First-principles data

Ni2AuZn3 (space group P4/mmm); r²SCAN; imaginary part of the dielectric constant due to interband transitions at 0.5 eV: 77; imaginary part of the dielectric constant due to interband transitions at 0.75 eV: 34; imaginary part of the dielectric constant due to interband transitions at 1 eV: 20; imaginary part of the dielectric constant due to interband transitions at 1.25 eV: 17; imaginary part of the dielectric constant due to interband transitions at 1.5 eV: 16; imaginary part of the dielectric constant due to interband transitions at 2 eV: 10
LaAgMo2O8 (space group I-4); r²SCAN (remark: without LO-TO splitting); top zone-centre optical mode: 893 1/cm